Calculated properties

Ag2ZnSiSe4 [I-4], F on Se's site, in the growth that favours it most
functional: r2SCAN with HSE06 band edges
defect formation energy at the valence band maximum (q = +1): 0.32 eV
defect formation energy at the valence band maximum (q = -1): 3.84 eV

Tl2Ge2O7 [P21/c, monoclinic], carriers: electrons
functional: HSE06 with spin-orbit coupling where it matters
effective mass of electrons: 0.23 m_0